With DFT-r2SCAN, we obtain for orthorhombic Ca2Pd2Si (space group Fdd2, orthorhombic) a ρ of 5.09 g/cm³, a signed distance to the hull of all other phases (positive above) of -28 meV atom⁻¹, an atomisation energy per atom of 4.24 eV/atom and a density of states at the Fermi energy of 0.24 per eV per atom.

Calculations on Sn8Sb3 (space group R-3m) with r2SCAN+rVV10 yield an interband part of Im ε(ω) at a photon energy of 0.5 eV of 166, an interband part of Im ε(ω) at a photon energy of 0.75 eV of 80, an interband part of Im ε(ω) at a photon energy of 1 eV of 75, an interband part of Im ε(ω) at a photon energy of 1.25 eV of 49, an interband part of Im ε(ω) at a photon energy of 1.5 eV of 31 and an interband part of Im ε(ω) at a photon energy of 2 eV of 15.

Calculations on rhombohedral MgSiTe3 (space group R-3, rhombohedral) with r2SCAN+rVV10 yield a ρ of 5.02 g/cm³, a signed distance to the hull of all other phases (positive above) of 102 meV atom⁻¹, an atomisation energy per atom of 3.20 eV/atom and a density of states at the Fermi energy of 0.88 per eV per atom.

With r2SCAN+U+rVV10, we obtain for Na4NiI6F (space group Cm) a magnetic moment of 0.00 μ_B/atom.

With r2SCAN+rVV10 shifted to the HSE06 gap, we obtain for C10H10O12Zn2 (space group P21/c) a direct optical absorption onset E_onset at 1 μm⁻¹ of 4.27 eV, a calculated blueshift of the absorption onset from the bandgap of 0.01 eV, a direct optical absorption onset E_onset at 10 μm⁻¹ of 4.42 eV, an α_direct at λ = 589 nm of 0.00 per μm and a theoretical maximum power conversion efficiency of a 0.5 μm thick solar cell from direct absorption of 0.0 %.

With DFT-r2SCAN, we obtain for CuPtO4 (space group P21/c) a volume of 10.2 Å3/atom.

Calculations on δ-YH2 with DFT-r2SCAN yield a dimensionless electron–phonon coupling (EPC) strength λ of 0.30, a proportion of the total e-ph coupling strength λ carried by the three lowest-lying branches of 77 %, a superconducting Tc of 0.00 K, a Tc (anisotropic) of 0.00 K, an electronic heat capacity coefficient renormalised by electron-phonon coupling of 2.0 mJ/(K² mol of formula units) and an electronic density of states N(EF) for both spin directions of 0.22 per eV per atom.

With GW (G₀W₀@r2SCAN), we obtain for rhombohedral Hf2PtNiGe2 (space group R3m, rhombohedral) (lattice parameters set to Ti2PtNiGe2 values) a calculated lowest direct bandgap of 1.769 eV.

Calculations on SnSbAsO6 (space group P312) with SOGGA yield a conduction-band effective mass of 0.31 m₀.

With r2SCAN+rVV10, we obtain for orthorhombic Rb2SnAs2 (130) (space group Ibam, orthorhombic) a surface formation energy of 0.30 J/m2.

Calculations on HgMnCl6 (space group R-3m) with r2SCAN+U+rVV10 yield a VB1–VB2 splitting in the spin channel of the VBM of 0.00 eV.

With RPA, on RPBE's structures, we obtain for orthorhombic VNiAl (010) (space group Cmcm, orthorhombic) (sites: 1) a RPA adsorption energy of OH of -0.67 eV.